Calculated properties

Calculations on ZrOs2 on diamond(001) with DFT-r2SCAN yield an interfacial energy γ of 3.29 J/m2.
With DFT-r2SCAN, we obtain for ScGe/Si(110) an interfacial energy γ of 0.403 J/m2.
Calculations on Nb3Au/diamond(111) with DFT-r2SCAN yield an interfacial energy γ of 3.41 J/m2.
Calculations on TaNi2Ga on H-terminated diamond(111) with DFT-r2SCAN yield an interfacial energy γ of 0.51 J/m2.
With DFT-r2SCAN, we obtain for RhGa/F-terminated diamond(100) an interfacial energy γ of -2.91 J/m2.
With DFT-r2SCAN, we obtain for W on GaN(10-10) an interfacial energy γ of 2.58 J/m2.
With DFT-r2SCAN, we obtain for RhSi/Si(111) an interfacial energy γ of 0.982 J/m2.
Calculations on ErSi on Si(001), with segregated Ga with DFT-r2SCAN yield an interfacial energy γ of 0.96 J/m2.
Calculations on Eu on AlN(10-10) with DFT-r2SCAN yield an interfacial energy γ of 1.30 J/m2.
With DFT-r2SCAN, we obtain for Pt3Si/GaAs(100) an interfacial energy γ of 0.41 J/m2.
With DFT-r2SCAN, we obtain for Bi/BeTe(001) an interfacial energy γ of 0.604 J/m2.
Calculations on PtGe2/InGaP2(110) with DFT-r2SCAN yield an interfacial energy γ of 0.52 J/m2.
Calculations on Ni2Si on AlAs(110) with DFT-r2SCAN yield an interfacial energy γ of 1.52 J/m2.
With DFT-r2SCAN, we obtain for Ni5Ga3 on β-Ga2O3(001) an interfacial energy γ of 1.65 J/m2.
With DFT-r2SCAN, we obtain for HfSi2/Si(100), with Cl segregation an interfacial energy γ of 0.81 J/m2.
With DFT-r2SCAN, we obtain for IrO2 on CdS(0001) an interfacial energy γ of 0.20 J/m2.